Computed values

rhombohedral aluminum arsenite (AlAsO₃) (space group #148) by r2SCAN+rVV10 and r2SCAN → frequency of the strongest IR mode 559 1/cm, maximum IR mode intensity 2536 km/mol, total integrated IR intensity 3929 km/mol, largest ω_LO among the polar modes 854 1/cm